r²SCAN predicts that Mg4Pd2Sn3 intermetallic (C2/m) has a states at the Fermi level of 0.35 per eV per atom.
r²SCAN gives MgIr3 intermetallic (Imm2) a states at the Fermi level of 0.43 per eV per atom.
r²SCAN predicts that ZrTa2Ru intermetallic (Immm) has a states at the Fermi level of 0.48 per eV per atom.
r²SCAN gives CaMgRh intermetallic (P-62m) a states at the Fermi level of 0.41 per eV per atom.